Computed values

Task: estimate the r²SCAN+rVV10 result for Pmmn CuTe(001) on F-43m CdSe(110) (remark: this method failed a lab check: work of separation).
Answer: interfacial work of separation 0.21 J m⁻²

Q: What does r²SCAN+rVV10 give for hexagonal V2AlC(0001) grown on tetragonal ZrO2(001) (remark: this method failed a lab check: work of separation)?
A: The interfacial work of separation is 2.77 J m⁻².